## Li₄RhH₄ (I4/m, tetragonal)
DFT (r2SCAN) results
electrical resistivity of a square nanowire 8 nm wide at 300 K (r2SCAN, with any SOC correction): 21.2 uOhm cm
electron transport relaxation time τtr at 300 K (Drude model, r2SCAN, incl. any SOC correction): 19.3 fs
phonon-limited resistivity at 77 K from the Ziman formula (r2SCAN, including any spin-orbit correction): 1.42 uOhm cm
plasma energy ħω_p (r2SCAN): 4.02 eV
phonon-limited TCR at 300 K (r2SCAN, including any SOC correction): 0.495 % per K
r2SCAN electrical resistivity anisotropy ratio (max/min, including any SOC correction): 2.26